Calculated properties

When holes in Ba2SrTi2O7 (I4/mmm) is calculated with r2SCAN with spin–orbit coupling, the thermopower S with 1e+18 carriers/cm³ at 300 K is 793 μV K⁻¹, the thermopower S with 1e+19 carriers/cm³ at 300 K is 594 μV K⁻¹, the thermopower S with 1e+20 carriers/cm³ at 300 K is 396 μV K⁻¹ and the thermopower S with 1e+21 carriers/cm³ at 300 K is 198 μV K⁻¹. When electrons in SnTe (Pnma) is calculated with HSE06 with spin–orbit coupling, the thermopower S with 1e+18 carriers/cm³ at 300 K is -428 μV K⁻¹, the thermopower S with 1e+20 carriers/cm³ at 300 K is -66 μV K⁻¹ and the thermopower S with 1e+21 carriers/cm³ at 300 K is -32 μV K⁻¹. We ran HSE06 with spin–orbit coupling on electrons in huntite-type YSc3(BO3)4 (remark: The electrons are so heavy that they may hop rather than move in bands, which the calculation assumes) and found that its thermopower S with 1e+18 carriers/cm³ at 300 K is -780 μV K⁻¹, its thermopower S with 1e+19 carriers/cm³ at 300 K is -582 μV K⁻¹, its thermopower S with 1e+20 carriers/cm³ at 300 K is -384 μV K⁻¹ and its thermopower S with 1e+21 carriers/cm³ at 300 K is -186 μV K⁻¹. When holes in Pb3Zr2TiO9 (Cm) is calculated with r2SCAN with spin–orbit coupling, the thermopower S with 1e+18 carriers/cm³ at 300 K is 523 μV K⁻¹, the thermopower S with 1e+19 carriers/cm³ at 300 K is 326 μV K⁻¹, the thermopower S with 1e+20 carriers/cm³ at 300 K is 143 μV K⁻¹ and the thermopower S with 1e+21 carriers/cm³ at 300 K is 48 μV K⁻¹. When holes in Ba2TiSe4 (P2_1/m) is calculated with HSE06 with spin–orbit coupling, the thermopower S with 1e+18 carriers/cm³ at 300 K is 622 μV K⁻¹, the thermopower S with 1e+19 carriers/cm³ at 300 K is 424 μV K⁻¹, the thermopower S with 1e+20 carriers/cm³ at 300 K is 232 μV K⁻¹ and the thermopower S with 1e+21 carriers/cm³ at 300 K is 58 μV K⁻¹. We ran HSE06 with spin–orbit coupling on electrons in stannite copper zinc tin sulfide and found that its thermopower S with 1e+18 carriers/cm³ at 300 K is -273 μV K⁻¹, its thermopower S with 1e+19 carriers/cm³ at 300 K is -108 μV K⁻¹ and its thermopower S with 1e+20 carriers/cm³ at 300 K is -34 μV K⁻¹. When holes in CaMo2O7 (P2_1) is calculated with HSE06 with spin–orbit coupling (remark: The holes are so heavy that they may hop rather than move in bands, which the calculation assumes), the thermopower S with 1e+18 carriers/cm³ at 300 K is 816 μV K⁻¹, the thermopower S with 1e+19 carriers/cm³ at 300 K is 617 μV K⁻¹, the thermopower S with 1e+20 carriers/cm³ at 300 K is 419 μV K⁻¹ and the thermopower S with 1e+21 carriers/cm³ at 300 K is 218 μV K⁻¹. When holes in scandium niobate (ScNbO4) (C2/m) is calculated with r2SCAN with spin–orbit coupling (remark: The holes are so heavy that they may hop rather than move in bands, which the calculation assumes), the thermopower S with 1e+18 carriers/cm³ at 300 K is 823 μV K⁻¹, the thermopower S with 1e+19 carriers/cm³ at 300 K is 625 μV K⁻¹, the thermopower S with 1e+20 carriers/cm³ at 300 K is 426 μV K⁻¹ and the thermopower S with 1e+21 carriers/cm³ at 300 K is 227 μV K⁻¹. We ran HSE06 with spin–orbit coupling on holes in orthorhombic silicon diphosphide (Pbam) and found that its thermopower S with 1e+18 carriers/cm³ at 300 K is 551 μV K⁻¹, its thermopower S with 1e+19 carriers/cm³ at 300 K is 355 μV K⁻¹, its thermopower S with 1e+20 carriers/cm³ at 300 K is 172 μV K⁻¹ and its thermopower S with 1e+21 carriers/cm³ at 300 K is 43 μV K⁻¹. We ran r2SCAN with spin–orbit coupling on electrons in calcium tetraborate (CaB4O7) (Pmn2_1) and found that its thermopower S with 1e+18 carriers/cm³ at 300 K is -594 μV K⁻¹, its thermopower S with 1e+19 carriers/cm³ at 300 K is -396 μV K⁻¹, its thermopower S with 1e+20 carriers/cm³ at 300 K is -209 μV K⁻¹ and its thermopower S with 1e+21 carriers/cm³ at 300 K is -67 μV K⁻¹. When electrons in cubic perovskite cesium cadmium fluoride (Pm-3m) is calculated with r2SCAN with spin–orbit coupling, the thermopower S with 1e+18 carriers/cm³ at 300 K is -384 μV K⁻¹, the thermopower S with 1e+19 carriers/cm³ at 300 K is -195 μV K⁻¹ and the thermopower S with 1e+20 carriers/cm³ at 300 K is -59 μV K⁻¹. When electrons in MgZr(SO4)3 (R3c) is calculated with HSE06 with spin–orbit coupling, the thermopower S with 1e+18 carriers/cm³ at 300 K is -716 μV K⁻¹, the thermopower S with 1e+19 carriers/cm³ at 300 K is -518 μV K⁻¹, the thermopower S with 1e+20 carriers/cm³ at 300 K is -319 μV K⁻¹ and the thermopower S with 1e+21 carriers/cm³ at 300 K is -115 μV K⁻¹. We ran r2SCAN with spin–orbit coupling on electrons in CaB4O6F2 (P-1) and found that its thermopower S with 1e+18 carriers/cm³ at 300 K is -441 μV K⁻¹, its thermopower S with 1e+19 carriers/cm³ at 300 K is -248 μV K⁻¹ and its thermopower S with 1e+20 carriers/cm³ at 300 K is -88 μV K⁻¹. When holes in SrGeSe2 (Pmc2_1) is calculated with r2SCAN with spin–orbit coupling (remark: The undoped crystal's own electrons and holes change the coefficient by 10 μV/K or more up to 10¹⁸ per cm³ at 900 K, and the second set's often at heavier doping and lower temperature too. Those values hang on the gap, and on giving electrons and holes the same relaxation time. r2SCAN usually makes a gap too narrow. HSE06 gives these bands a gap of 1.07 eV), the thermopower S with 1e+18 carriers/cm³ at 300 K is 475 μV K⁻¹, the thermopower S with 1e+19 carriers/cm³ at 300 K is 286 μV K⁻¹, the thermopower S with 1e+20 carriers/cm³ at 300 K is 137 μV K⁻¹ and the thermopower S with 1e+21 carriers/cm³ at 300 K is 59 μV K⁻¹. We ran HSE06 with spin–orbit coupling on electrons in Rb2Mg(H2P2O7)2·2H2O (P-1) and found that its thermopower S with 1e+18 carriers/cm³ at 300 K is -406 μV K⁻¹, its thermopower S with 1e+19 carriers/cm³ at 300 K is -215 μV K⁻¹ and its thermopower S with 1e+20 carriers/cm³ at 300 K is -70 μV K⁻¹. We ran r2SCAN with spin–orbit coupling on electrons in BaPb (Cmcm) (remark: The undoped crystal's own electrons and holes change the coefficient by 10 μV/K or more up to 10²¹ per cm³ at 300 K, up to 10²¹ at 600 K and up to 10²¹ at 900 K, and the second set's often at heavier doping and lower temperature too. Those values hang on the overlap, and on giving electrons and holes the same relaxation time. r2SCAN can close a real gap. HSE06 gives these bands no gap) and found that its thermopower S with 1e+18 carriers/cm³ at 300 K is -8 μV K⁻¹, its thermopower S with 1e+19 carriers/cm³ at 300 K is -8 μV K⁻¹, its thermopower S with 1e+20 carriers/cm³ at 300 K is -7 μV K⁻¹ and its thermopower S with 1e+21 carriers/cm³ at 300 K is -11 μV K⁻¹.